First-principles data

HSE06 run on Hf5VRu4 [P4/mmm], (110) surface, 6.8 Å film finished: DOS within ~0.2 eV of EF = 0.479 states/eV per atom, near-EF spin polarization = -7.64 %, max. atomic spin moment ms = 2.821 μB